DFT results

MoTlRbBr₆ (P3̄1c) by r2SCAN+U+rVV10 → energy above the hull (EAH) 68 meV atom⁻¹, density 4.40 g/cc, SOC-corrected formation energy -1.017 eV/atom
VLaSrO₄ (Cc) by r2SCAN+U → energy above the hull (EAH) 0.0 meV atom⁻¹, density 5.96 g/cc